Computed values

Cd3Se2Te (P3m1) / PET-OMat-S (machine-learned potential) / volume of the unit cell 191.9 Å³ / number of atoms in the cell 6
Ti2CO (R3m, rhombohedral) / r2SCAN meta-GGA / volume of the conventional unit cell (hexagonal axes) 120.5 Å³ / number of formula units Z 3